formula & space group & case & theory & remark & result & lab value \\
\hline
Zr$_5$FeSn$_3$ & P6$_3$/mcm & - & r²SCAN & - & shortest Zr–Fe bond length 2.68 Å; shortest Zr–Zr bond length 2.93 Å; shortest Zr–Sn bond length 2.96 Å & - \\
LaMg3Sn2 & C2/m & - & r²SCAN & - & volume per atom 26.1 Å^3/atom & - \\
Ti2CoIrAs2 & Pm & - & r2SCAN shifted to the HSE06 gap & - & refractive index n for 589 nm light polarised at 3° to the c axis 5.07; n$_b$(589 nm) 5.08; RI at 589 nm (almost normal to the bc plane) 5.09 & - \\
Hf$_2$ZrPbB$_5$ & P$\bar{6}$m2 & - & r²SCAN & - & bulk modulus B$_0$ 125 GPa & - \\
NaNb$_2$PS$_{10}$ & C2/c & - & HSE & - & calculated min. direct gap 2.54 eV; calculated band gap with SOC 2.53 eV & - \\
ordered Ga$_{0.8}$Al$_{0.2}$N & I$\bar{4}$ & - & HISS & - & calculated E$_g$ 4.54 eV & Ga0.8Al0.2N (alloy, P63mc): optical gap 3.88 eV (film, 298 K, n-type, on sapphire, transmission cut-off near 320 nm, optical transmission) \\
ordered VCoSi$_{0.25}$Ge$_{0.75}$ & P$\bar{4}$3m & at 8 GPa & SevenNet-0 (machine-learned potential) & - & volume per atom 13.4 Å^3/atom & - \\
Sr$_2$PdGe$_3$ & Fmmm & - & r²SCAN & - & Pd 4d electron count per atom (filled states) 9.5; occupied Pd 4d band center relative to the Fermi level -2.99 eV; Ge 4s electron count per atom (filled states) 1.5; occupied Ge 4s band center relative to the Fermi level -8.48 eV; Ge 4p electron count per atom (filled states) 3.2; occupied Ge 4p band center relative to the Fermi level -2.49 eV & - \\
Hg5Te4S & R3m & - & r2SCAN+rVV10 & without LO-TO splitting & highest Γ-point phonon frequency 243 cm-1 & - \\
La$_3$Si$_2$O$_7$Cl$_3$ & P2$_1$ & - & r²SCAN & signs depend on the cell's orientation & ionic Pockels coefficient r41 -0.92 pm/V; ionic Pockels coefficient r22 -1.12 pm/V; ionic Pockels coefficient r32 -0.91 pm/V; ionic Pockels coefficient r43 -0.53 pm/V; ionic Pockels coefficient r63 -0.40 pm/V; ionic Pockels coefficient r52 -0.35 pm/V & - \\
MgSiN$_2$(100) covered by Pd(001) & - & - & r2SCAN+rVV10 & this method failed its lab check & ideal work of separation 2.35 J/m^2; work of adhesion W$_{ad}$ (at most 2γ_metal) 2.35 J/m^2; Young–Dupré contact angle 83 degrees & - \\
Nb$_3$Si$_2$ & P4/mbm & (100) facet, outermost layer half a plane of Nb, subsurface Si & r²SCAN & - & WF 3.85 eV & - \\
ordered Zr$_2$Se$_{2.5}$S$_{0.5}$ & C2/m & - & r²SCAN & - & R at λ = 450 nm 39 %; R at λ = 550 nm 45 %; R at λ = 633 nm 52 %; R at λ = 650 nm 52 % & - \\
U2NiZnSn2 & P-6m2 & +1% biaxial strain in the (0001) plane & WC & - & magnetic moment per atom 0.86 Bohr magnetons per atom & - \\
NdFeO$_3$ (neodymium ferrite) & Pnma & - & r2SCAN+U & - & bulk modulus B$_0$ 184 GPa & - \\
Zn$_2$Cu & P4/nmm & -1.2% biaxial strain in the (001) plane & r²SCAN & without LO-TO splitting & highest Γ-point phonon frequency 223 cm-1 & - \\
defect chalcopyrite HgAl$_2$S$_4$ & - & - & r²SCAN & - & most intense Raman peak 213 cm-1; integrated intensity of the strongest Raman line as a percentage of the total 46; scattering efficiency of the strongest Raman line 1200 ×10⁻⁹ per cm per sr; total Raman scattering efficiency S 2500 ×10⁻⁹ per cm per sr; average high-frequency dielectric constant ε$_∞$ 5.26 & - \\
RhPd$_2$ & Immm & - & r²SCAN & - & real part ε$_1$ of the complex permittivity for 633 nm light -22; ε″(633 nm) 26 & - \\
Dy2O3 & Ia-3 & - & r²SCAN & - & highest polar LO phonon frequency 606 cm-1 & - \\
monoclinic niobium(IV) telluride & C2/m & at 600 K & r2SCAN+rVV10 & metallic, and in good metals electrons carry most of the heat; by PBEsol + spin-orbit coupling, their part is 7.5 W/(m K) at 300 K; the lattice part leaves out scattering by electrons, so may be too high & κ$_{ph}$ ∥ a 1.4 W/(m·K); lattice thermal conductivity along the b axis 3.2 W/(m·K); lattice thermal conductivity along the c axis 1.9 W/(m·K) & - \\
HfWS$_2$Se$_2$ & Cm & - & rVV10 & - & volume per atom 21.8 Å^3/atom & - \\
Na$_2$PtP$_2$ & Cmcm & - & PET-OMAD-S (machine-learned potential) & - & bulk modulus B$_0$ 29 GPa & - \\
Ba2Pt4Ge3Sb & P-4m2 & - & r²SCAN & - & average Bader charge of Ba 1.31 e; average Bader charge of Pt -0.96 e; average Bader charge of Ge 0.29 e; average Bader charge of Sb 0.35 e & - \\
Na$_3$TeF & Pm$\bar{3}$m & +3.6% uniaxial strain along [111] & r2SCAN+D4 & - & lowest optical phonon frequency at Γ (imaginary shown as negative) 95.99 cm-1; orientationally averaged electronic relative permittivity ε$_r$,∞ 3.713; n$_{avg}$ (long-wavelength limit, mean over directions) 1.927; linear birefringence (e-ray index minus o-ray index) 0.027 & - \\
CoTiS$_2$ & Pnma & - & r²SCAN & - & principal EFG component V$_{zz}$ at the Co site -5.75 ×10²¹ V/m²; EFG asymmetry (Co) 0.20; unsigned quadrupole coupling constant (QCC) of Co 58.4 MHz; position of the highest-frequency peak in the cobalt NQR spectrum 12.5 MHz; principal EFG component V$_{zz}$ at the Ti site 4.58 ×10²¹ V/m²; EFG asymmetry (Ti) 0.44 & - \\
PdSe$_2$ (palladium diselenide) & Pbcn & - & r²SCAN & - & hyperbolic spectral bandwidth Δ(ħω) 0.00 eV; mean imaginary dielectric constant ε₂ due to interband transitions at wavelengths of 800 to 2500 nm 41 & - \\
Rb$_2$RhBr$_2$Cl$_4$ & I4/mmm & - & r2SCAN+rVV10 & - & average Bader charge of Rb 0.87 e; average Bader charge of Rh 1.03 e; average Bader charge of Br -0.34 e; average Bader charge of Cl -0.52 e & - \\
RbHgBiBrCl$_5$ & P1 & - & GGA-PBEsol & - & bulk modulus B$_0$ 11 GPa & - \\
K$_2$Hf$_3$OF$_{12}$ & R$\bar{3}$m & - & r²SCAN & - & c$_V$(298 K) 0.438 J g⁻¹ K⁻¹ & - \\
SiTe (silicon monotelluride) & Cmc2$_1$ & - & r2SCAN+rVV10 & - & 1D u$_{rms}$(Si) at 298 K 0.110 Å; 1D u$_{rms}$(Te) at 298 K 0.122 Å & - \\
In(101) (I4/mmm) contact to GaSe(0001) (P$\bar{6}$m2) & - & - & r2SCAN+rVV10 with HSE06 band edges & this method failed a lab check: a barrier's change between two metals on one substrate & n-type barrier height 0.368 eV; p-type barrier height 1.41 eV & - \\
alpha-quartz silicon(IV) oxide & - & boron–nitrogen complex (BSi–NO) & PBE0 & B_Si–N_O(+3) may not be converged; B_Si–N_O(+2) has rearranged away from the named sites; the host may rearrange around B_Si–N_O(+2); the host may rearrange around B_Si–N_O(+3) & ε(3+/2+) − E$_v$ 0.54 eV & - \\